DFT results

Within r²SCAN, the 119Sn Mössbauer spectrum of Pd3InSn2 (space group P21/m) is found to have a site-averaged isomer shift δIS (CaSnO₃ or SnO₂ reference) of 1.98 mm/s.
Sc₆CrSb₂ (space group P6̄2m) was studied in r²SCAN, where its E_form equals -0.6 eV/atom.
Within r2SCAN+U shifted to the HSE06 gap, Rb₃CaNi₂F₉ (space group P3̄m1) is found to have a photon energy hν at the 1 per micron onset of direct absorption of 6.82 eV, a theoretical optical absorption onset relative to Eg of 0.33 eV, a photon energy hν at the 10 per micron onset of direct absorption of 6.87 eV, an absorption coefficient at 589 nm from direct transitions of 0.00 per μm and a η_max of an ideal 0.5 μm thick solar cell (direct transitions only) of 0.0 %.
Within vdW-DF, La₂RuCuC (space group P4/mmm) (remark: doubtful: it includes the strain energy of another functional's geometry) is found to have an E_form of -0.3 eV/atom.